DFT results

Q: What does DFT (r2SCAN) give for CsLi2LaAs2 [No. 164]?
A: The magnetic moment is 0.00 μB/formula unit.

Q: What does DFT (r2SCAN) give for Zr3CoZn [No. 63]?
A: The magnetic moment is 0.00 μB/formula unit.

Q: What does r2SCAN+rVV10 give for FeSi4P4 [No. 1]?
A: The magnetic moment is 0.00 μB/formula unit.

Q: What does DFT (r2SCAN) give for Sc2RhCu [Pmma]?
A: The magnetic moment is 0.00 μB/formula unit.

Q: What does hybrid DFT (HSE06) give for CsYTa2O7 [No. 26]?
A: The net moment is 0.00 μB/formula unit.

Q: What does DFT (r2SCAN) give for Np2Rh2In [P4/mbm]?
A: The net moment is 0.00 μB/formula unit.

Task: estimate the r2SCAN+rVV10 result for famatinite Cu3SbS4.
Answer: magnetic moment per formula unit 0.00 μB

Q: What does hybrid DFT (HSE06) give for ScP [F-43m]?
A: The net moment is 0.00 μB/formula unit.

Task: estimate the rev-vdW-DF2 result for ZrBr [R-3m].
Answer: total magnetic moment 0.00 μB per formula unit

Task: estimate the DFT (r2SCAN) result for MnNiCo6B4 [No. 38] (remark: another spin order may be lower).
Answer: magnetic moment per formula unit 11.10 μB

Task: estimate the DFT (r2SCAN) result for KCl3 [P2/m].
Answer: magnetic moment per formula unit 0.00 μB

Task: estimate the mBEEF result for CrRu2Ga2 [No. 139] (remark: another spin order may be lower).
Answer: total spin moment per formula unit 2.17 μB

Q: What does r2SCAN+U give for GaMo2O6 [Pc]?
A: The total magnetic moment per formula unit is 0.00 μB.

Task: estimate the r2SCAN+rVV10 result for SrAg2SiS4 [No. 23].
Answer: net magnetic moment per formula unit 0.00 μB

Task: estimate the DFT (r2SCAN) result for NiCrF6 [R-3] (remark: not the ground state).
Answer: total spin moment per formula unit 4.0 μB

Q: What does WC give for HfVSe4 [No. 65] (remark: another spin order may be lower)?
A: The magnetic moment per formula unit is 1.11 μB.